DFT results

r2SCAN+rVV10 predicts that Rb(NH₃)₂Br (C2/c) has a unit cell volume (Z = 4) of 527.2 Å³ and a volume per atom of 13.18 Å³. r2SCANh gives angelellite (Fe₄O₃(AsO₄)₂) (P1̄) a cell volume of 188.5 Å³ and a number of atoms in the cell of 17. r2SCAN+rVV10 gives Rb₂UO₂I₄ (C2/m) a volume of the unit cell of 662.6 Å³ and a number of atoms in the cell of 18. PET-OMat-S (machine-learned potential) gives TaWS5 (C2/c) a conventional cell volume (Z = 4) of 611.5 Å³. PBEsol predicts that KNaTl₂Cl₄ (P2/m) has a cell volume V (8 atoms) of 232.3 Å³. r2SCAN gives Pr2NiRu (P21/m) a unit cell volume of 184.4 Å³, a number of formula units Z of 2 and a volume per atom of 23.05 Å³. HSE06 gives CdSnSSe (R3̄m) a cell volume V (hexagonal axes, 24 atoms) of 571.4 Å³. LDA predicts that Al₆As₅Sb (P3m1) has a unit cell volume (12 atoms) of 279.9 Å³ and a volume per atom of 23.32 Å³. PBEsol gives LiAl₃In₂S₄Se₄ (P4̄) a cell volume V of 332.9 Å³ and a number of atoms in the cell of 14. MACE-MPA-0+D3(BJ) (machine-learned potential) gives La₂SeSO₆Cl₂ (Pm) a volume of the unit cell of 275.9 Å³ and a number of formula units Z of 1. PET-OMAD-S (machine-learned potential) gives Li₂AgAl₃Te₆ (P31m) a cell volume (Z = 1) of 313.2 Å³. MACE-MPA-0 (machine-learned potential) predicts that InAl2AsSb2 (P3m1) has a cell volume (6 atoms) of 177.4 Å³. r2SCAN+rVV10 gives Hg₂SnSe₄ (Pmn2₁) a unit cell volume (14 atoms) of 400.0 Å³. vdW-DF2 predicts that monoclinic barium bismuthate (C2/m) has a unit-cell volume of 372.5 Å³ and a number of formula units Z of 4. r2SCAN gives Mg₂InC (P2₁/m) a unit cell volume of 1286 Å³, a number of formula units Z of 16 and a volume per atom of 20.09 Å³. HSE06 predicts that CuCdAlS3 (Cm) has a cell volume V of 248.9 Å³ and a number of atoms in the cell of 12. PET-OMat-S (machine-learned potential) predicts that GaAl₂Sb₃ (P3̄m1) has a volume of the unit cell of 287.3 Å³ and a number of atoms in the cell of 12. r2SCAN+rVV10 gives Sc₅ZrRh₆ (Cmmm) a unit cell volume of 399.0 Å³, a number of formula units Z of 2 and a volume per atom of 16.62 Å³. LDA predicts that NbMoAuAl5 (Pmm2) has a unit cell volume of 121.0 Å³ and a number of formula units Z of 1. r2SCAN gives GeCN₂ (P6₃/mmc) a conventional cell volume of 107.7 Å³ and a number of atoms in the cell of 8. PBEsol predicts that Rb2InGaAs2O (P1) has a conventional cell volume of 179.1 Å³ and a number of atoms in the cell of 7. r2SCAN gives MgCdZnMoO₆ (R3) a unit cell volume (hexagonal axes) of 335.9 Å³ and a number of atoms in the cell of 30. optPBE-vdW predicts that Ca₂Mg₃Ag (R3̄m) has a volume of the unit cell (hexagonal axes) of 470.0 Å³ and a number of formula units Z of 3. r2SCAN predicts that TiAu2Cd (Fm-3m) has a unit-cell volume of 282.2 Å³ and a number of atoms in the cell of 16. r2SCAN gives Fr₂RbBiH₅F (I4mm) a unit-cell volume of 483.3 Å³ and a number of atoms in the cell of 20. vdW-DF3-opt1 predicts that CBrN (Pmmn) has a volume of the conventional unit cell of 124.3 Å³ and a number of formula units Z of 2. r2SCAN gives Cs₂Li₄Br₅Cl (I4̄2m) a unit-cell volume (Z = 2) of 699.9 Å³ and a volume per atom of 29.16 Å³. r2SCAN predicts that ZrWCo (Imma) has a volume of the conventional unit cell (12 atoms) of 195.7 Å³. MACE-MPA-0 (machine-learned potential) predicts that Y6FeCu3 (P-6) has a volume of the unit cell of 237.6 Å³ and a number of formula units Z of 1. HSE03 predicts that CuAgSn (R3̄m) has a cell volume (hexagonal axes, 18 atoms) of 354.2 Å³ and a volume per atom of 19.68 Å³. WC predicts that GaScN2 (P-4m2) has a volume of the conventional unit cell (4 atoms) of 51.84 Å³. r2SCAN gives Al₂Ga₂P₃As (P3m1) a unit cell volume of 167.9 Å³, a number of formula units Z of 1 and a volume per atom of 20.98 Å³.